Calculated properties

Calculations on the (101̄4) surface plane of Y₂SiTe in R3̄m with the study of adsorption in HSE06+D4 (starting from r²SCAN's structures) (remark: at this coverage) yield an E_ads(C) from HSE06+D4 of 2.68 eV.